Task: estimate the hybrid DFT (HSE06) result for CoRuS4 (space group No. 14).
Answer: computed least direct gap 1.17 eV

Q: What does hybrid DFT (HSE06) give for Sr2ZnUO6 (space group P21/c)?
A: The computed least direct gap is 3.66 eV.

Q: What does hybrid DFT (HSE06) give for Ag2P2O7 (space group C2/c)?
A: The computed least direct gap is 2.08 eV.

Q: What does hybrid DFT (HSE06) give for K3YU2S6 (space group C2/m)?
A: The computed least direct gap is 0.72 eV.

Q: What does r²SCAN+rVV10 give for In2HfI6 (space group No. 148)?
A: The computed least direct gap is 2.08 eV and the computed band gap with spin-orbit coupling is 1.87 eV.

Task: estimate the hybrid DFT (HSE06) result for C13H8N4O (space group No. 2).
Answer: computed least direct gap 4.25 eV and computed band gap with spin-orbit coupling 4.22 eV

Q: What does DFT (r2SCAN) give for YAlO2S (space group No. 99)?
A: The computed least direct gap is 4.03 eV.

Q: What does hybrid DFT (HSE06) give for Li7Mn9Rh7O32 (space group No. 160)?
A: The computed least direct gap is 2.38 eV, the density is 5.24 g/cm³ and the energy above competing phases is 4 meV/atom.

Q: What does hybrid DFT (HSE06) give for Na2Eu2Ti3O10 (space group I4/mmm)?
A: The computed least direct gap is 1.81 eV.

Task: estimate the hybrid DFT (HSE06) result for AgTeO3 (space group No. 11).
Answer: computed least direct gap 2.88 eV, computed band gap with spin-orbit coupling 2.67 eV and computed least direct gap with spin-orbit coupling 2.85 eV

Task: estimate the hybrid DFT (HSE06) result for Al3TaO7 (space group No. 2).
Answer: computed least direct gap 5.15 eV and computed band gap with spin-orbit coupling 5.09 eV

Q: What does hybrid DFT (HSE06) give for AlGeP (space group No. 160)?
A: The computed least direct gap is 1.76 eV.

Q: What does hybrid DFT (HSE06) give for C3HO6Tb (space group Pnma) (remark: 4f levels left out)?
A: The computed least direct gap is 5.04 eV.

Q: What does r²SCAN+rVV10 give for PbCl4 (space group No. 15)?
A: The computed least direct gap is 2.02 eV and the computed band gap with spin-orbit coupling is 2.02 eV.

Task: estimate the hybrid DFT (HSE06) result for LiSr2SiO4F (space group No. 11).
Answer: computed least direct gap 6.81 eV and computed band gap with spin-orbit coupling 6.73 eV

Q: What does hybrid DFT (HSE06) give for PaS2Br2 (space group No. 12)?
A: The computed least direct gap is 1.86 eV.